Computed values

## MnPt (platinum manganese) (#123), (1 0 1) face
r2SCAN results
oxygen adsorption energy calculated with the r²SCAN functional: 0.25 eV
nitrogen adsorption energy calculated with the r²SCAN functional: 0.41 eV
r²SCAN adsorption energy difference ΔE_N* − ΔE_O*: 0.157 eV